- Fe5Co [P4/mmm]: DFT-r2SCAN net magnetization 2.52 μ_B/atom
- scheelite-type strontium molybdate [I4_1/a], V(O), in the growth regime where the defect forms most readily: r2SCAN with HSE06 band edges (remark: further charges may be stable) defect formation energy at the valence band maximum (q = +2) -4.00 eV, defect formation energy at the valence band maximum (q = +1) -1.65 eV, defect formation energy at the valence band maximum (q = 0) 1.91 eV